According to r²SCAN+U, rhombohedral Ag$_2$Mn$_3$O$_8$ (R-3m) has a cell volume V (hexagonal axes) of 445.4 Å³ and a number of formula units Z of 3.
At the DFT (PBE) level, orthorhombic CoNi$_2$RhAl$_4$ (Pmmm) shows a cell volume V (8 atoms) of 99.11 Å³.
According to optB88-vdW, orthorhombic CoP (Pnma) has a cell volume V (Z = 4) of 93.12 Å³.
According to rVV10, monoclinic C$_{18}$H$_{10}$Cl$_2$N$_2$O$_4$ (P2$_1$/c) (remark: doubtful: the cell isn't fully relaxed) has a cell volume V of 730.7 Å³ and a number of atoms in the cell of 72.